Formula & Space group & Method & Result \\
\hline
Cs$_{2}$Co$_{3}$Ga$_{13}$ & Pmma, #51 & r2SCAN+rVV10 & unit-cell volume (Z = 2) 690.8 Å³; volume per atom 19.19 Å³ \\
Cs$_{2}$SeCl$_{2}$Br$_{4}$ & I4/mmm, #139 & MACE-MPA-0+D3(BJ) (machine-learned potential) & unit-cell volume 606.3 Å³; number of formula units Z 2; volume per atom 33.68 Å³ \\
MgCd$_{4}$Se$_{4}$S & P1, #1 & DFT-HSE06 & unit-cell volume 276.8 Å³; number of formula units Z 1 \\
Ti$_{4}$Zr$_{4}$BiSb$_{3}$ & Amm2, #38 & HSEsol & unit-cell volume 491.2 Å³; number of atoms in the cell 24; volume per atom 20.47 Å³ \\
BeP$_{2}$S$_{6}$ & Fdd2, #43 & DFT-r2SCAN & unit-cell volume 1519 Å³; number of atoms in the cell 72 \\
Pt$_{3}$Pb$_{7}$ & Im-3m, #229 & DFT-r2SCAN & unit-cell volume (Z = 4) 1018 Å³ \\
CdZn$_{2}$O$_{3}$ & P3m1, #156 & SevenNet-l3i5 (machine-learned potential) & unit-cell volume 83.03 Å³; number of formula units Z 1; volume per atom 13.84 Å³ \\
TiWN2 & P3m1 & PET-MAD-S 1.6 (machine-learned potential) & unit-cell volume (12 atoms) 118.6 Å³; volume per atom 9.885 Å³ \\
FeCo5Ga2 & I4/mmm & DFT-r2SCAN & unit-cell volume 185.3 Å³; number of atoms in the cell 16 \\
anatase-type SnO$_{2}$ & I4$_{1}$/amd, #141 & rigid-ion Morse (force field) & unit-cell volume 158.7 Å³; number of formula units Z 4; volume per atom 13.23 Å³ \\
Hf$_{5}$ZrC & Cm, #8 & DFT-r2SCAN & unit-cell volume (14 atoms) 284.8 Å³ \\
InGa$_{2}$N$_{3}$ & I-4m2, #119 & DFT-PBEsol & unit-cell volume (Z = 2) 151.9 Å³ \\